Crystal  Space group  Functional  Permittivity at 633 nm (ε1)  Permittivity at 633 nm (ε2)
fcc Ru  -  r²SCAN  -20  43
ZnIrRhBa  R3m, no. 160  r²SCAN  3.1  16
AlAuSc  P-62c, no. 190  r²SCAN  -0.28  21
BiSr  P63/mmc, no. 194  r2SCAN+rVV10  5.4  1.4
BaMg2PtGa  I4mm  r²SCAN  -9.9  11
Nb3Te2  P21/m, no. 11  r²SCAN  6.9  20
Sc3TaRu4  I4/mmm  r²SCAN  7.0  22
Zn17HfCa  R3m, no. 160  r²SCAN  -2.8  28
SnAlAu2La  P4/nmm, no. 129  r²SCAN  2.8  16
Zn4MoNb  F-43m, no. 216  r²SCAN  9.5  26
Cd3Y  Cmcm, no. 63  r²SCAN  -8.0  14
Cu3Pt4Pd2  P3m1, no. 156  r²SCAN  -14  17
PtRhMn2  P4/mmm, no. 123  r²SCAN  15  42
Al4Zn3  P6/mmm, no. 191  r²SCAN  -54  24
PtPdMo  Pnma, no. 62  r²SCAN  4.7  36
TiCoNiRh  Pmmm  r²SCAN  9.9  51